Computed values

Crystal, Functional, Remark, Result
amorphous (Hf0.61Si0.39)O2, r2SCAN+rVV10, a learned potential made the glass, mass density 6.662 g/cm^3; modulus of elasticity in tension 116.363 GPa; mean cation coordination number 5.380; mean bond length ⟨d⟩ 1.963 Å; ΔE_form -3.396 eV per atom
rhombohedral lanthanum aluminate (11-20)/AlInAs2(100) [zincblende (110)] interface, r2SCAN+rVV10, -, work of separation 1.20 J m-2; shortest interfacial contact distance 1.79 Å; interface dipole Δ -1.09 eV